DFT results

Task: estimate the r²SCAN result for CdPd2P2O8 (Fddd).
Answer: closest P–O contact distance 1.54 Å, closest Pd–O contact distance 2.01 Å and closest Cd–O contact distance 2.33 Å

Q: What does r2SCAN+rVV10 give for K3YBi2Se6 (C2/m)?
A: The closest Y–Se contact distance is 2.89 Å, the closest Bi–Se contact distance is 2.95 Å and the closest K–Se contact distance is 3.26 Å.

Q: What does r2SCAN+rVV10 give for Cs2TeBr2F4 (I4/mmm)?
A: The closest Te–F contact distance is 2.06 Å, the closest Te–Br contact distance is 2.78 Å and the closest Cs–F contact distance is 2.95 Å.

Task: estimate the r2SCAN+rVV10 result for Na4NdHo3Te8 (R-3m).
Answer: closest Ho–Te contact distance 3.07 Å, closest Nd–Te contact distance 3.14 Å and closest Na–Te contact distance 3.16 Å

Task: estimate the r²SCAN result for Al5Pt3Ba (Cmcm).
Answer: closest Pt–Al contact distance 2.47 Å and closest Ba–Pt contact distance 3.54 Å

Q: What does r²SCAN give for Mg2YS3 (P-3m1)?
A: The closest Mg–S contact distance is 2.60 Å and the closest Y–S contact distance is 2.77 Å.

Q: What does r²SCAN give for Pt2Zr2Hf (P4/mbm)?
A: The closest Zr–Pt contact distance is 2.74 Å and the closest Hf–Pt contact distance is 2.96 Å.

Task: estimate the r²SCAN result for AlNi2Y (Pmma).
Answer: closest Ni–Al contact distance 2.39 Å, Ni–Ni nearest-neighbor distance 2.49 Å and closest Y–Ni contact distance 2.72 Å

Task: estimate the r²SCAN result for CrMg2N3 (Cmc21).
Answer: closest Cr–N contact distance 1.74 Å and closest Mg–N contact distance 2.07 Å

Task: estimate the r²SCAN result for Pu4PS3 (I4/mmm).
Answer: closest Pu–P contact distance 2.83 Å and closest Pu–S contact distance 2.84 Å

Task: estimate the r²SCAN result for pyrochlore erbium ruthenate.
Answer: closest Ru–O contact distance 1.99 Å and closest Er–O contact distance 2.18 Å

Task: estimate the r2SCAN+rVV10 result for PuHICl (R3m).
Answer: closest Pu–H contact distance 2.30 Å, closest Pu–Cl contact distance 2.85 Å and closest H–I contact distance 3.13 Å

Q: What does r²SCAN give for CsH2AsO3S (Cm)?
A: The closest H–O contact distance is 1.01 Å, the closest As–O contact distance is 1.68 Å, the closest As–S contact distance is 2.09 Å and the closest Cs–O contact distance is 3.19 Å.

Task: estimate the r²SCAN result for IrCr4V5 (P4/mmm).
Answer: closest V–Cr contact distance 2.50 Å and closest V–Ir contact distance 2.63 Å

Task: estimate the r²SCAN result for CdBi2GeO6 (Pbcn).
Answer: closest Ge–O contact distance 1.75 Å, closest Bi–O contact distance 2.15 Å and closest Cd–O contact distance 2.22 Å

Task: estimate the r²SCAN result for GaCu2SmSr2O7 (Ima2).
Answer: closest Ga–O contact distance 1.83 Å, closest Cu–O contact distance 1.93 Å, closest Sm–O contact distance 2.42 Å and closest Sr–O contact distance 2.46 Å